Calculated properties

Formula	Symmetry	System	Theory	Electron effective mass [electron masses]
cubic OsYNaH6	F-43m	-	PBEsol	0.65
cubic AlIrTiMg	F-43m	-	r2SCAN	0.96
hexagonal LuCaRbF6	P-6	-	TM	0.53
rhombohedral Sr2SbI	R-3m	-	HSE06	0.39
trigonal Al5InP2As4	P3m1	at 0.5 GPa	PBEsol	0.34
tetragonal FeMnCuO4	P4122	-	r²SCAN+U	2.00
cubic Y4PbCaO8	F-43m	-	MS2	0.68
hexagonal Fe2CuAgO4	P-6m2	-	r²SCAN+U	3.30
tetragonal ordered Ba0.25Sr0.75S	P4/mmm	-	r²SCAN+rVV10	0.45
monoclinic In2Ca3P4	C2/c	-	r2SCAN	0.85
Sr2CaAl2As4	C2/m	-	r²SCAN+rVV10	0.29
tetragonal MgKBN2	I-4m2	-	PBEsol	0.46
Tm3B5O12	Pmna	-	r2SCAN	1.40
orthorhombic AlAuO2	Pna21	lattice fixed to that of AgAlO2	r2SCAN	0.73
Rb2CaThSe4	P2/m	-	TASK	1.26
KNaSr2Cl6	R3	+1.5% uniaxial strain along [11-20]	r2SCAN	0.45